La2Ag5Al3 (space group P-4m2, #115)
functional: DFT (r2SCAN)
Al 3p orbital occupancy per atom: 2.3
occupied Al 3p band center relative to the Fermi level: -2.75 eV

Ca4Ag3In (space group Pmm2, #25)
functional: DFT (r2SCAN)
Ag 4d orbital occupancy per atom: 9.9
occupied Ag 4d band center relative to the Fermi level: -5.06 eV
In 5s orbital occupancy per atom: 1.7
occupied In 5s band center relative to the Fermi level: -5.37 eV
In 5p orbital occupancy per atom: 3.2
occupied In 5p band center relative to the Fermi level: -1.49 eV